Simulation summary

Cu$_3$PtPd$_4$ in No. 51 | DFT (r2SCAN) | computed energy gap 0.0 eV